Formula & Space group & Theory & Result \\
\hline
Ga5 N4 Sb1 & R3m, rhombohedral & GFN1-xTB (tight binding) & cell volume (hexagonal axes, 30 atoms) 447.0 Å³; volume per atom 14.90 Å³ \\
Ge1 Sn1 & P63/mmc, hexagonal & PET-OMat-S (machine-learned potential) & cell volume 101.5 Å³; number of formula units Z 2; volume per atom 25.37 Å³ \\
As1 Ba4 Bi1 Cd2 Sb2 & Pm, monoclinic & HSE06 hybrid DFT & cell volume 369.8 Å³; number of formula units Z 1 \\
rock-salt TaC & Fm-3m & DFT-LDA & cell volume (Z = 4) 86.06 Å³; volume per atom 10.76 Å³ \\
Ga3Al5N7P & P3m1 & r2SCAN meta-GGA & cell volume (16 atoms) 188.0 Å³ \\
F6 Lu1 Na3 & Pm, monoclinic & r2SCAN+rVV10 & cell volume 133.7 Å³; number of formula units Z 1; volume per atom 13.37 Å³ \\
Au2 B1 Rh4 Sc2 & I4/mmm, tetragonal & r2SCAN meta-GGA & cell volume 267.6 Å³; number of atoms in the cell 18 \\
Ga2 In1 La4 & R-3m, rhombohedral & r2SCAN meta-GGA & cell volume (hexagonal axes) 640.3 Å³; number of atoms in the cell 21 \\
Al2 Ba1 Ni1 Zn1 & I4mm, tetragonal & PET-OMat-S (machine-learned potential) & cell volume 211.8 Å³; number of formula units Z 2; volume per atom 21.18 Å³ \\
O7 Ta1 Y3 & Cmcm, orthorhombic & MACE-MPA-0+D3(BJ) (machine-learned potential) & cell volume 586.1 Å³; number of atoms in the cell 44; volume per atom 13.32 Å³ \\
Al3 Ca2 Ga1 Se8 & Pm, monoclinic & GGA-PBEsol & cell volume 342.4 Å³; number of formula units Z 1 \\
rock-salt sodium fluoride & Fm-3m, cubic & optB88-vdW & cell volume 101.4 Å³; number of atoms in the cell 8; volume per atom 12.68 Å³ \\
Au1 Hf1 Li2 & F-43m, cubic & HSE06 hybrid DFT & cell volume (Z = 4) 267.7 Å³ \\
MgHf2C & R3m & r2SCAN meta-GGA & cell volume (hexagonal axes) 218.8 Å³; number of formula units Z 3 \\
As3 Ni2 & R-3c, rhombohedral & r2SCAN meta-GGA & cell volume (hexagonal axes, Z = 6) 470.7 Å³ \\
NaLaTi2O6 (sodium lanthanum titanate) & I-42m, tetragonal & MACE-MPA-0 (machine-learned potential) & cell volume 236.0 Å³; number of atoms in the cell 20 \\
Pd3Cu & I4/mmm & r2SCAN meta-GGA & cell volume 113.3 Å³; number of formula units Z 2 \\
Th6Mn23-type Y6Fe23 & - & r2SCAN meta-GGA & cell volume (116 atoms) 1775 Å³ \\
Zr2TaIr & Cmmm & HSE06 hybrid DFT & cell volume (8 atoms) 151.4 Å³ \\
Ba3CaLa2Cu6O14 & Cmm2 & r2SCAN meta-GGA & cell volume (52 atoms) 690.0 Å³ \\
Ba3 Pt8 Sr1 & R3m, rhombohedral & r2SCAN meta-GGA & cell volume (hexagonal axes) 753.1 Å³; number of formula units Z 3 \\
Al1 Fe2 W8 & P4/nmm, tetragonal & r2SCAN meta-GGA & cell volume 330.2 Å³; number of atoms in the cell 22 \\
Mg5PdAg4 & P4/mmm & r2SCAN meta-GGA & cell volume 175.4 Å³; number of atoms in the cell 10 \\
As1 C2 Ge1 Zr4 & P-6m2, hexagonal & r2SCAN+SOC & cell volume (Z = 1) 132.3 Å³ \\